We ran r²SCAN on Cu7Au [Fm-3m] (remark: metallic, and in good metals electrons carry most of the heat) and found that its electronic thermal conductivity κe at room temperature estimated using the Wiedemann-Franz law is 260 W m-1 K-1, its bulk modulus divided by modulus of rigidity is 2.98, its longitudinal speed of sound is 4.64 km/s, its shear wave velocity is 2.24 km/s, its vm is 2.51 km/s, its ΘD is 324 K and its glass limit of κ_lat is 0.95 W m-1 K-1.
We ran r2SCAN+U on the (001) surface of Ba2CrO4 [P21/c] (Ba termination above O, pattern: 1 of 2 that end so) and found that its Δz of surface Ba (positive away from the slab center) is -0.17 angstrom.
When Bi3S3O2 [I4/mmm] (+1.5% uniaxial strain along [100]) is calculated with rVV10, the E(ε) − E(0) is 1.325 meV/atom and the axial stress under uniaxial loading (tensile positive) is 1.313 GPa.
We ran DD-RSH-CAM on F vacancy in rhombohedral YOF [R-3m] (remark: further charges may be stable) and found that its donor level (1+/0) above Ev is 6.50 eV, its donor level (1+/0) below Ec is 2.03 eV, its acceptor level (0/1-) above Ev is 6.91 eV and its acceptor level (0/1-) below Ec is 1.62 eV.
When Ir-193 Moessbauer spectrometry of Ca2Ir2AlSn3 [Cm] is calculated with r²SCAN, the average isomer shift relative to Ir metal is 0.24 mm/s.
When KAgCdS2 [P2/c] is calculated with r2SCAN+D4 (remark: doubtful: it includes the strain energy of another functional's geometry), the E_form is -0.8 eV atom⁻¹.
We ran PET-OMat-S (machine-learned potential) on In2Ga2B4AsP7 [P1] (P1 ordering, 17% unlike pairs) (remark: doubtful: a label or description may not fit the structure that was computed) and found that its energy difference ΔE with respect to the P1 arrangement having 32% dissimilar-atom pairs is 5.342 meV/atom.
When Y6O [Pnma] is calculated with r²SCAN, the single-crystal elastic constant C44 is 25.0 GPa, the single-crystal elastic constant C55 is 26.8 GPa and the single-crystal elastic constant C66 is 26.9 GPa.
When NbRu6Al5 [Cmmm] is calculated with r²SCAN, the average imaginary part of the interband relative permittivity (800–2500 nm) is 20.
We ran GGA-PBEsol on Cs3AuO (caesium auride oxide) [Pm-3m] and found that its softest optical mode frequency at q = 0 (negative if unstable) is -46.32 cm-1.
When Mg3Au2In [Pmc21] is calculated with r²SCAN, the average QTAIM atomic volume of Mg is 6.7 Å3, the average QTAIM atomic volume of Au is 37.4 Å3 and the average QTAIM atomic volume of In is 22.6 Å3.
When Lu6TeSSe [Cm] is calculated with GGA-PBEsol, the average Lu-site bond length (first coordination sphere) is 3.024 angstrom.